First-principles data

We ran r2SCAN+U on Rb₂Ni₃RhF₁₂ (R3̄m) and found that its unit cell volume (hexagonal axes, Z = 3) is 803.5 Å³. We ran PET-OMat-S (machine-learned potential) on K₃RbNa₄Se₄ (P4̄3m) and found that its conventional cell volume (12 atoms) is 408.5 Å³. When beryllium telluride (BeTe) (P3̄m1) is calculated with PET-OMAD-S+D3(BJ) (machine-learned potential), the unit cell volume is 85.48 Å³, the number of formula units Z is 2 and the volume per atom is 21.37 Å³. We ran PBE+D3(BJ) on ordered InTe₀.₅Se₀.₅ (R3m) and found that its unit-cell volume (hexagonal axes, 12 atoms) is 382.7 Å³ and its volume per atom is 31.89 Å³. When K2WCl6 (Fm-3m) is calculated with revPBE+SOC, the conventional cell volume (36 atoms) is 1134 Å³. When GaAl₂Sb₃ (I4̄m2) is calculated with DFT-PBEsol, the cell volume V (12 atoms) is 349.3 Å³. When V₃CrSiB₄ (Pmmn) is calculated with DFT-PBE, the volume of the conventional unit cell (Z = 2) is 166.3 Å³. When Ta₅Nb₃Se₄ (I4mm) is calculated with r2SCAN+D3(BJ), the volume of the unit cell is 447.9 Å³ and the number of formula units Z is 2. We ran DFT-PBEsol on Li₄ClF₃ (Pm3̄m) and found that its volume of the unit cell is 86.09 Å³, its number of atoms in the cell is 8 and its volume per atom is 10.76 Å³. We ran PET-OMat-S+D3(BJ) (machine-learned potential) on cubic calcium tin oxide and found that its volume of the conventional unit cell is 66.07 Å³ and its number of formula units Z is 1. When WCu₇ (Fm3̄m) is calculated with DFT-PBEsol, the cell volume is 388.0 Å³ and the number of atoms in the cell is 32. When alpha-titanium is calculated with DFT-PBE, the unit cell volume is 34.93 Å³, the number of atoms in the cell is 2 and the volume per atom is 17.46 Å³. When HfTa₃Se₂ (P4mm) is calculated with r2SCAN+rVV10, the volume of the conventional unit cell (Z = 1) is 116.5 Å³. When LiYTl₂ (Fm3̄m) is calculated with DFT (r2SCAN), the unit cell volume (Z = 4) is 388.3 Å³ and the volume per atom is 24.27 Å³. We ran DFT (LDA) on NaAgC₂ (P4₂/mmc) and found that its conventional cell volume (8 atoms) is 161.3 Å³. When CsPbI₂Br perovskite (P4/mmm) is calculated with revPBE+D3(BJ), the unit-cell volume (Z = 1) is 233.1 Å³. When tungsten triselenide (WSe₃) (Im3̄) is calculated with MACE-MPA-0 (machine-learned potential), the volume of the conventional unit cell (Z = 8) is 737.1 Å³. When K2TaNbO6 (P4/mmm) is calculated with DFT-PBEsol, the volume of the unit cell (10 atoms) is 126.2 Å³. We ran r2SCAN+rVV10 on CuC₃N₇H₂ (P2₁/c) and found that its cell volume (Z = 4) is 512.2 Å³. We ran PET-OMat-S (machine-learned potential) on ordered Hf₀.₂₅Ti₀.₇₅Si (Pmmm) and found that its unit cell volume (8 atoms) is 123.7 Å³ and its volume per atom is 15.46 Å³. We ran r2SCAN+rVV10 on LuAgTe2 (P3m1) and found that its volume of the conventional unit cell is 122.2 Å³ and its number of formula units Z is 1. We ran DFT (r2SCAN) on CaAu₃BiF₂ (P4̄m2) and found that its unit cell volume (14 atoms) is 280.0 Å³. When ordered Sc₀.₇₅In₀.₂₅N (P4mm) is calculated with DFT (r2SCAN), the unit cell volume is 1146 Å³, the number of atoms in the cell is 80 and the volume per atom is 14.32 Å³. We ran PET-OMat-S (machine-learned potential) on Tl2MnCoI6 (P-3m1) and found that its unit cell volume is 379.1 Å³ and its number of formula units Z is 1.